DyIrGe2 in Immm, No. 71
functional: DFT (r2SCAN)
5d-projected local density of states at the Fermi level per eV per dysprosium atom: 0.37
5d-projected local density of states at the Fermi level per eV per iridium atom: 0.29
4s-projected local density of states at the Fermi level per eV per germanium atom: 0.021
4p-projected local density of states at the Fermi level per eV per germanium atom: 0.18

Mg2MnAsO6 in P1, No. 1
functional: r2SCAN+U
C44: 92.1 GPa
C55: 108 GPa
C66: 110 GPa
C14: -0.7 GPa
C15: -11.8 GPa
C16: 21.0 GPa